We ran BEEF-vdW on Hg2SnBi5 (space group Cm, monoclinic) and found that its electronic density of states near the Fermi level (within about 0.2 eV) is 0.471 states/eV per atom.

When the (11-20) VTa2NbC4 surface (space group R3m, rhombohedral) (film thickness 4.6 Å) is calculated with HISS, the electronic density of states near the Fermi level (within about 0.2 eV) is 0.260 states/eV per atom.